DFT results

Q: What does PET-MAD-S 1.6 (machine-learned potential) give for BaZnGeSb<sub>2</sub> (space group P-6m2)?
A: The unit-cell volume is 329.5 Å³ and the number of formula units Z is 2.

Q: What does r2SCAN give for Ca<sub>2</sub>YAu (space group P4mm)?
A: The cell volume is 127.8 Å³, the number of formula units Z is 1 and the volume per atom is 31.94 Å³.

Q: What does r²SCANh give for Li3TaS4 (space group I-42m)?
A: The unit cell volume (Z = 2) is 331.8 Å³.

Q: What does optB88-vdW give for Sn<sub>2</sub>ZrSe<sub>3</sub>Te<sub>3</sub> (space group P3m1)?
A: The unit-cell volume is 265.7 Å³ and the number of formula units Z is 1.

Q: What does rev-vdW-DF2 give for PbP (space group R-3m)?
A: The conventional cell volume (hexagonal axes, Z = 6) is 348.6 Å³.

Task: estimate the r²SCAN+D4 result for Pt<sub>5</sub>AlI<sub>2</sub> (space group I4/mmm).
Answer: conventional cell volume 323.2 Å³, number of atoms in the cell 16 and volume per atom 20.20 Å³

Task: estimate the r2SCAN result for CaLaPd<sub>2</sub>As<sub>2</sub> (space group P-3m1).
Answer: volume of the conventional unit cell (Z = 1) 131.2 Å³

Task: estimate the r2SCAN result for Sc<sub>2</sub>Al<sub>3</sub> (space group P4/m).
Answer: conventional cell volume 186.4 Å³ and number of formula units Z 2

Task: estimate the SevenNet-l3i5 (machine-learned potential) result for HfO6Pb2Ru (space group Fm-3m).
Answer: cell volume 537.0 Å³ and number of formula units Z 4

Q: What does r²SCAN+rVV10 give for TlGe2PH4Cl6 (space group P21)?
A: The cell volume is 599.2 Å³ and the number of formula units Z is 2.

Q: What does r2SCAN give for KBH<sub>4</sub> (space group P4<sub>2</sub>/nmc)?
A: The unit-cell volume is 143.5 Å³ and the number of atoms in the cell is 12.

Q: What does PET-OMat-S (machine-learned potential) give for Y<sub>2</sub>Pt<sub>2</sub>In (space group Immm)?
A: The volume of the conventional unit cell (10 atoms) is 223.3 Å³ and the volume per atom is 22.33 Å³.

Task: estimate the r2SCAN result for V<sub>7</sub>Co (space group Pm-3).
Answer: unit cell volume 103.2 Å³, number of formula units Z 1 and volume per atom 12.90 Å³

Task: estimate the r²SCAN+rVV10 result for RaAc<sub>11</sub>Sb<sub>4</sub>Te<sub>8</sub> (space group Pmmm).
Answer: conventional cell volume 920.6 Å³ and number of formula units Z 1

Q: What does r²SCAN+U give for Fe<sub>2</sub>CrO<sub>4</sub> (space group Imma)?
A: The cell volume (Z = 4) is 301.3 Å³.

Q: What does r²SCAN+rVV10 give for CuSbTe (space group C2/m)?
A: The conventional cell volume is 306.0 Å³ and the number of atoms in the cell is 12.

Task: estimate the PBEsol result for MgCdCu<sub>4</sub>P<sub>4</sub> (space group C2/m).
Answer: unit cell volume 314.9 Å³ and number of formula units Z 2

Task: estimate the r2SCAN result for LiGePS (space group Pca2<sub>1</sub>).
Answer: volume of the conventional unit cell 326.4 Å³ and number of formula units Z 4

Task: estimate the HSE06+D3(BJ) result for TiPtSe<sub>4</sub> (space group P-3m1).
Answer: unit cell volume 121.6 Å³ and number of formula units Z 1

Task: estimate the GFN1-xTB (tight binding) result for γ-Si<sub>3</sub>N<sub>4</sub> (space group Fd-3m).
Answer: volume of the conventional unit cell 504.9 Å³ and number of formula units Z 8

Q: What does CHGNet 0.3.0 (machine-learned potential) give for CoCu (space group P-6m2)?
A: The cell volume V (Z = 1) is 22.79 Å³.

Q: What does AM05 give for body-centered cubic Ag?
A: The conventional cell volume is 33.54 Å³, the number of atoms in the cell is 2 and the volume per atom is 16.77 Å³.

Q: What does PBEsol give for HgZn<sub>6</sub>S<sub>7</sub> (space group R3m)?
A: The unit cell volume (hexagonal axes, Z = 3) is 841.5 Å³ and the volume per atom is 20.04 Å³.

Q: What does PET-OMAD-S (machine-learned potential) give for Ca<sub>2</sub>Mg<sub>3</sub>Al (space group R-3m)?
A: The conventional cell volume (hexagonal axes) is 461.5 Å³ and the number of formula units Z is 3.